Calculated properties

SrMg4Ni in Pmma / r2SCAN meta-GGA / ΔE_hull: 44 meV/atom / E_coh per atom: 2.29 eV per atom / Fermi-level density of states: 0.58 per eV per atom / band value of the electronic specific heat coefficient: 8.22 mJ/(mol K²) / crystal density: 2.81 g/cm3
La3Y in C2/m / r2SCAN meta-GGA / ΔE_hull: 19 meV/atom / E_coh per atom: 3.96 eV per atom / Fermi-level density of states: 1.31 per eV per atom / band value of the electronic specific heat coefficient: 12.40 mJ/(mol K²) / crystal density: 5.76 g/cm3
LaAuSn2 in Immm / r2SCAN meta-GGA / ΔE_hull: 45 meV/atom / E_coh per atom: 4.14 eV per atom / Fermi-level density of states: 0.37 per eV per atom / band value of the electronic specific heat coefficient: 3.52 mJ/(mol K²) / crystal density: 9.03 g/cm3 / spin-orbit-corrected formation energy per atom: -0.684 eV per atom
Li4AuTl3 in P4/mmm / r2SCAN meta-GGA / ΔE_hull: 0.0 meV/atom / E_coh per atom: 2.32 eV per atom / Fermi-level density of states: 0.31 per eV per atom / band value of the electronic specific heat coefficient: 5.84 mJ/(mol K²) / crystal density: 9.16 g/cm3 / spin-orbit-corrected formation energy per atom: -0.347 eV per atom
hexagonal TiB2 / r2SCAN meta-GGA / ΔE_hull: 0.0 meV/atom / E_coh per atom: 6.80 eV per atom / Fermi-level density of states: 0.12 per eV per atom / band value of the electronic specific heat coefficient: 0.87 mJ/(mol K²) / crystal density: 4.52 g/cm3; vs measured: cohesive energy 435 kcal/mol, or 6.29 eV per atom (298 K), Sommerfeld coefficient 1.401 mJ/(mol K²), density 4.5 g/cm³ (hexagonal, hP3)
Y3Zn3Ge in Imm2 / r2SCAN meta-GGA / ΔE_hull: 98 meV/atom / E_coh per atom: 3.49 eV per atom / Fermi-level density of states: 0.63 per eV per atom / band value of the electronic specific heat coefficient: 10.36 mJ/(mol K²) / crystal density: 5.70 g/cm3
Ni3Sb2 in Ibam / r2SCAN meta-GGA / ΔE_hull: 84 meV/atom / E_coh per atom: 3.93 eV per atom / Fermi-level density of states: 0.42 per eV per atom / band value of the electronic specific heat coefficient: 4.95 mJ/(mol K²) / crystal density: 8.86 g/cm3 / spin-orbit-corrected formation energy per atom: -0.116 eV per atom
Ni6Cu5Al in Immm / r2SCAN meta-GGA / ΔE_hull: 67 meV/atom / E_coh per atom: 4.32 eV per atom / Fermi-level density of states: 0.62 per eV per atom / band value of the electronic specific heat coefficient: 17.5 mJ/(mol K²) / crystal density: 8.77 g/cm3
ZrCoNiIn in F-43m / r2SCAN meta-GGA / ΔE_hull: 0.0 meV/atom / E_coh per atom: 4.76 eV per atom / Fermi-level density of states: 0.21 per eV per atom / band value of the electronic specific heat coefficient: 2.00 mJ/(mol K²) / crystal density: 8.60 g/cm3
Mn4RhPd3 in Pmmm / r2SCAN meta-GGA / ΔE_hull: 6 meV/atom / E_coh per atom: 4.35 eV per atom / Fermi-level density of states: 0.37 per eV per atom / band value of the electronic specific heat coefficient: 6.96 mJ/(mol K²) / crystal density: 9.17 g/cm3
La2Ir2AsPO2 in P4mm / r2SCAN meta-GGA / ΔE_hull: 0.0 meV/atom / E_coh per atom: 6.38 eV per atom / Fermi-level density of states: 0.28 per eV per atom / band value of the electronic specific heat coefficient: 5.20 mJ/(mol K²) / crystal density: 9.34 g/cm3 / spin-orbit-corrected formation energy per atom: -2.110 eV per atom
Zr2InAl in P4/mmm / r2SCAN meta-GGA / ΔE_hull: 19 meV/atom / E_coh per atom: 4.81 eV per atom / Fermi-level density of states: 0.67 per eV per atom / band value of the electronic specific heat coefficient: 6.32 mJ/(mol K²) / crystal density: 6.54 g/cm3
La2Ir2In3 in C2/m / r2SCAN meta-GGA / ΔE_hull: 52 meV/atom / E_coh per atom: 4.87 eV per atom / Fermi-level density of states: 0.55 per eV per atom / band value of the electronic specific heat coefficient: 9.10 mJ/(mol K²) / crystal density: 10.16 g/cm3 / spin-orbit-corrected formation energy per atom: -0.673 eV per atom
Ga9As8N in P31m / r2SCAN meta-GGA / ΔE_hull: 87 meV/atom / E_coh per atom: 3.35 eV per atom / Fermi-level density of states: 0.002 per eV per atom / band value of the electronic specific heat coefficient: 0.11 mJ/(mol K²) / crystal density: 5.40 g/cm3
SrIn2Bi in P4/mmm / r²SCAN+rVV10 / ΔE_hull: 63 meV/atom / E_coh per atom: 2.94 eV per atom / Fermi-level density of states: 0.42 per eV per atom / band value of the electronic specific heat coefficient: 3.92 mJ/(mol K²) / crystal density: 7.42 g/cm3 / spin-orbit-corrected formation energy per atom: -0.490 eV per atom
Zr4AuGe in P4/mcc / r2SCAN meta-GGA / ΔE_hull: 48 meV/atom / E_coh per atom: 5.59 eV per atom / Fermi-level density of states: 0.93 per eV per atom / band value of the electronic specific heat coefficient: 13.20 mJ/(mol K²) / crystal density: 8.50 g/cm3 / spin-orbit-corrected formation energy per atom: -0.602 eV per atom
Y3RhZn8 in R3m / r2SCAN meta-GGA / ΔE_hull: 91 meV/atom / E_coh per atom: 2.86 eV per atom / Fermi-level density of states: 0.41 per eV per atom / band value of the electronic specific heat coefficient: 11.8 mJ/(mol K²) / crystal density: 7.10 g/cm3
Ca3Co7B2 in R-3m / r2SCAN meta-GGA / ΔE_hull: 150 meV/atom / E_coh per atom: 4.32 eV per atom / Fermi-level density of states: 0.63 per eV per atom / band value of the electronic specific heat coefficient: 17.9 mJ/(mol K²) / crystal density: 5.65 g/cm3
La2Ni3AgSi4 in P-4m2 / r2SCAN meta-GGA / ΔE_hull: 49 meV/atom / E_coh per atom: 5.01 eV per atom / Fermi-level density of states: 0.46 per eV per atom / band value of the electronic specific heat coefficient: 10.7 mJ/(mol K²) / crystal density: 6.62 g/cm3
Sr2PtGa2 in C2/m / r2SCAN meta-GGA / ΔE_hull: 55 meV/atom / E_coh per atom: 3.70 eV per atom / Fermi-level density of states: 0.62 per eV per atom / band value of the electronic specific heat coefficient: 7.35 mJ/(mol K²) / crystal density: 6.31 g/cm3 / spin-orbit-corrected formation energy per atom: -0.691 eV per atom
Ti4CrGe3 in I4/mcm / r2SCAN meta-GGA / ΔE_hull: 21 meV/atom / E_coh per atom: 4.86 eV per atom / Fermi-level density of states: 0.56 per eV per atom / band value of the electronic specific heat coefficient: 10.56 mJ/(mol K²) / crystal density: 6.23 g/cm3
Ca3YNi8 in R3m / r2SCAN meta-GGA / ΔE_hull: 22 meV/atom / E_coh per atom: 4.15 eV per atom / Fermi-level density of states: 0.94 per eV per atom / band value of the electronic specific heat coefficient: 26.6 mJ/(mol K²) / crystal density: 6.24 g/cm3
MoCr4Pt in F-43m / r2SCAN meta-GGA / ΔE_hull: 313 meV/atom / E_coh per atom: 4.06 eV per atom / Fermi-level density of states: 1.00 per eV per atom / band value of the electronic specific heat coefficient: 14.22 mJ/(mol K²) / crystal density: 10.84 g/cm3 / spin-orbit-corrected formation energy per atom: 0.151 eV per atom
Sr6RhPd in C2/m / r²SCAN+rVV10 / ΔE_hull: 20 meV/atom / E_coh per atom: 2.98 eV per atom / Fermi-level density of states: 0.56 per eV per atom / band value of the electronic specific heat coefficient: 10.48 mJ/(mol K²) / crystal density: 3.67 g/cm3
Ca2Rh3PdGa4 in P-4m2 / r2SCAN meta-GGA / ΔE_hull: 7 meV/atom / E_coh per atom: 4.36 eV per atom / Fermi-level density of states: 0.38 per eV per atom / band value of the electronic specific heat coefficient: 8.9 mJ/(mol K²) / crystal density: 7.09 g/cm3
LaY2Ag4Sn4 in Immm / r2SCAN meta-GGA / ΔE_hull: 0.0 meV/atom / E_coh per atom: 3.92 eV per atom / Fermi-level density of states: 0.22 per eV per atom / band value of the electronic specific heat coefficient: 5.7 mJ/(mol K²) / crystal density: 7.72 g/cm3 / spin-orbit-corrected formation energy per atom: -0.584 eV per atom
VMnGa2 in P4/mmm / r2SCAN meta-GGA / ΔE_hull: 55 meV/atom / E_coh per atom: 3.64 eV per atom / Fermi-level density of states: 0.50 per eV per atom / band value of the electronic specific heat coefficient: 4.72 mJ/(mol K²) / crystal density: 7.20 g/cm3
Rh3Zn2Sb in P-3m1 / r2SCAN meta-GGA / ΔE_hull: 32 meV/atom / E_coh per atom: 4.11 eV per atom / Fermi-level density of states: 0.45 per eV per atom / band value of the electronic specific heat coefficient: 6.42 mJ/(mol K²) / crystal density: 10.71 g/cm3 / spin-orbit-corrected formation energy per atom: -0.473 eV per atom
Mn5Co6Ru in Cmmm / r2SCAN meta-GGA / ΔE_hull: 54 meV/atom / E_coh per atom: 4.34 eV per atom / Fermi-level density of states: 0.69 per eV per atom / band value of the electronic specific heat coefficient: 19.6 mJ/(mol K²) / crystal density: 8.49 g/cm3
Pd14SnTe in P4/mmm / r2SCAN meta-GGA / ΔE_hull: 30 meV/atom / E_coh per atom: 4.12 eV per atom / Fermi-level density of states: 0.76 per eV per atom / band value of the electronic specific heat coefficient: 28.8 mJ/(mol K²) / crystal density: 11.57 g/cm3 / spin-orbit-corrected formation energy per atom: -0.181 eV per atom
La2AgSn in P4/mmm / r2SCAN meta-GGA / ΔE_hull: 91 meV/atom / E_coh per atom: 4.07 eV per atom / Fermi-level density of states: 0.70 per eV per atom / band value of the electronic specific heat coefficient: 6.56 mJ/(mol K²) / crystal density: 7.06 g/cm3 / spin-orbit-corrected formation energy per atom: -0.574 eV per atom
Ni3Si in Pm-3m / r2SCAN meta-GGA / ΔE_hull: 0.0 meV/atom / E_coh per atom: 5.09 eV per atom / Fermi-level density of states: 0.51 per eV per atom / band value of the electronic specific heat coefficient: 4.80 mJ/(mol K²) / crystal density: 8.15 g/cm3; vs measured: density 7.9 g/cm³ (cubic)